Computed values

According to r²SCAN, CaAu₆Bi₂ intermetallic in P3m1 has a Ca 3d PDOS at E_F (states/eV/Ca atom) of 0.19, an Au 5d PDOS at E_F (states/eV/Au atom) of 0.058, a Bi 6s PDOS at E_F (states/eV/Bi atom) of 0.034 and a Bi 6p PDOS at E_F (states/eV/Bi atom) of 0.52.
At the r²SCAN level, Cu₆TiGeS₈ in F-43m shows a Cu 3d PDOS at E_F (states/eV/Cu atom) of 1.05, a Ti 3d PDOS at E_F (states/eV/Ti atom) of 0.62, a Ge 4s PDOS at E_F (states/eV/Ge atom) of 0.007, a Ge 4p PDOS at E_F (states/eV/Ge atom) of 0.027 and a S 3p PDOS at E_F (states/eV/S atom) of 0.89.
At the r2SCAN+rVV10 level, La₄SbSe₂S in Imma shows a La 5d PDOS at E_F (states/eV/La atom) of 0.74, a La 4f PDOS at E_F (states/eV/La atom) of 0.17, a Sb 5s PDOS at E_F (states/eV/Sb atom) of 0.002, a Sb 5p PDOS at E_F (states/eV/Sb atom) of 0.12, a Se 4p PDOS at E_F (states/eV/Se atom) of 0.063 and a S 3p PDOS at E_F (states/eV/S atom) of 0.046.
At the r²SCAN level, Au₃In₂Ga₂ intermetallic in C2/m shows an Au 5d PDOS at E_F (states/eV/Au atom) of 0.077, an In 5s PDOS at E_F (states/eV/In atom) of 0.12, an In 5p PDOS at E_F (states/eV/In atom) of 0.32, a Ga 4s PDOS at E_F (states/eV/Ga atom) of 0.073 and a Ga 4p PDOS at E_F (states/eV/Ga atom) of 0.37.
According to r²SCAN, the barium silver arsenide BaAg₈As₄ in I4/m has a Ba 5d PDOS at E_F (states/eV/Ba atom) of 0.20, an Ag 4d PDOS at E_F (states/eV/Ag atom) of 0.087, an As 4s PDOS at E_F (states/eV/As atom) of 0.013 and an As 4p PDOS at E_F (states/eV/As atom) of 0.63.
According to r²SCAN, Ta₂NiRu intermetallic in I4/mmm has a Ta 5d PDOS at E_F (states/eV/Ta atom) of 0.77, a Ni 3d PDOS at E_F (states/eV/Ni atom) of 0.37 and a Ru 4d PDOS at E_F (states/eV/Ru atom) of 0.33.
At the r²SCAN level, the gallium tin sulfide GaSnS₂ in I4/mcm shows a Ga 4s PDOS at E_F (states/eV/Ga atom) of 0.093, a Ga 4p PDOS at E_F (states/eV/Ga atom) of 0.050, a Sn 5s PDOS at E_F (states/eV/Sn atom) of 0.052, a Sn 5p PDOS at E_F (states/eV/Sn atom) of 0.58 and a S 3p PDOS at E_F (states/eV/S atom) of 0.057.
According to r²SCAN, WMnPt₄ intermetallic in P4/mmm has a W 5d PDOS at E_F (states/eV/W atom) of 0.71, a Mn 3d PDOS at E_F (states/eV/Mn atom) of 0.23 and a Pt 5d PDOS at E_F (states/eV/Pt atom) of 0.40.
At the r²SCAN level, ZrCo₆Ga₆ intermetallic in Immm shows a Zr 4d PDOS at E_F (states/eV/Zr atom) of 0.41, a Co 3d PDOS at E_F (states/eV/Co atom) of 0.36, a Ga 4s PDOS at E_F (states/eV/Ga atom) of 0.011 and a Ga 4p PDOS at E_F (states/eV/Ga atom) of 0.078.
According to r²SCAN, the gold silicide Au₅Si in Cm has an Au 5d PDOS at E_F (states/eV/Au atom) of 0.077 and a Si 3p PDOS at E_F (states/eV/Si atom) of 0.27.
At the r²SCAN level, Sr3Ir2Ge4 in C2/m shows a Sr 4d PDOS at E_F (states/eV/Sr atom) of 0.25, an Ir 5d PDOS at E_F (states/eV/Ir atom) of 0.52, a Ge 4s PDOS at E_F (states/eV/Ge atom) of 0.038 and a Ge 4p PDOS at E_F (states/eV/Ge atom) of 0.38.
According to r²SCAN, the nickel boride Ni₅B₂ in C2/c has a Ni 3d PDOS at E_F (states/eV/Ni atom) of 0.52 and a B 2p PDOS at E_F (states/eV/B atom) of 0.18.
According to r²SCAN, Ti3Rh2 in P4/mmm has a Ti 3d PDOS at E_F (states/eV/Ti atom) of 0.96 and a Rh 4d PDOS at E_F (states/eV/Rh atom) of 0.59.
According to r2SCAN+U, KNi(CO3)2 in R-3 has a Ni 3d PDOS at E_F (states/eV/Ni atom) of 0.19, a C 2p PDOS at E_F (states/eV/C atom) of 0.002 and an O 2p PDOS at E_F (states/eV/O atom) of 0.28.
At the r2SCAN+rVV10 level, the silver hafnium telluride AgHf₄Te₈ in F-43m shows an Ag 4d PDOS at E_F (states/eV/Ag atom) of 0.013, a Hf 5d PDOS at E_F (states/eV/Hf atom) of 0.89, a Te 5s PDOS at E_F (states/eV/Te atom) of 0.005 and a Te 5p PDOS at E_F (states/eV/Te atom) of 0.077.
According to r²SCAN, the calcium cobalt zinc germanide CaCo₂ZnGe₂ in P-3m1 has a Ca 3d PDOS at E_F (states/eV/Ca atom) of 0.21, a Co 3d PDOS at E_F (states/eV/Co atom) of 0.61, a Zn 3d PDOS at E_F (states/eV/Zn atom) of 0.017, a Ge 4s PDOS at E_F (states/eV/Ge atom) of 0.019 and a Ge 4p PDOS at E_F (states/eV/Ge atom) of 0.26.
At the r²SCAN level, LaIrZn₁₁ intermetallic in C2/m shows a La 5d PDOS at E_F (states/eV/La atom) of 0.88, a La 4f PDOS at E_F (states/eV/La atom) of 0.082, an Ir 5d PDOS at E_F (states/eV/Ir atom) of 0.53 and a Zn 3d PDOS at E_F (states/eV/Zn atom) of 0.008.
At the r²SCAN level, LaMg4Co in Pmma shows a La 5d PDOS at E_F (states/eV/La atom) of 0.71, a La 4f PDOS at E_F (states/eV/La atom) of 0.069 and a Co 3d PDOS at E_F (states/eV/Co atom) of 0.53.
At the r²SCAN level, the gadolinium iridium boride GdIr₄B₄ in P4₂/n shows a Gd 5d PDOS at E_F (states/eV/Gd atom) of 0.24, a Gd 4f PDOS at E_F (states/eV/Gd atom) of 0.028, an Ir 5d PDOS at E_F (states/eV/Ir atom) of 0.32 and a B 2p PDOS at E_F (states/eV/B atom) of 0.083.
According to r²SCAN, LaPd₉Cu₃ intermetallic in C2/m has a La 5d PDOS at E_F (states/eV/La atom) of 0.26, a La 4f PDOS at E_F (states/eV/La atom) of 0.016, a Pd 4d PDOS at E_F (states/eV/Pd atom) of 0.76 and a Cu 3d PDOS at E_F (states/eV/Cu atom) of 0.23.
According to r²SCAN, Ta2V4Ga3N3 in C2/c has a Ta 5d PDOS at E_F (states/eV/Ta atom) of 0.53, a V 3d PDOS at E_F (states/eV/V atom) of 0.82, a Ga 4s PDOS at E_F (states/eV/Ga atom) of 0.027, a Ga 4p PDOS at E_F (states/eV/Ga atom) of 0.12 and a N 2p PDOS at E_F (states/eV/N atom) of 0.077.
According to r²SCAN, La₂YGa intermetallic in Cmcm has a La 5d PDOS at E_F (states/eV/La atom) of 0.83, a La 4f PDOS at E_F (states/eV/La atom) of 0.10, an Y 4d PDOS at E_F (states/eV/Y atom) of 0.94, a Ga 4s PDOS at E_F (states/eV/Ga atom) of 0.023 and a Ga 4p PDOS at E_F (states/eV/Ga atom) of 0.48.
At the r²SCAN level, VAu₄ intermetallic in I4/m shows a V 3d PDOS at E_F (states/eV/V atom) of 1.14 and an Au 5d PDOS at E_F (states/eV/Au atom) of 0.080.
At the r²SCAN level, tin triphosphide in R-3m shows a Sn 5s PDOS at E_F (states/eV/Sn atom) of 0.15, a Sn 5p PDOS at E_F (states/eV/Sn atom) of 0.18 and a P 3p PDOS at E_F (states/eV/P atom) of 0.14.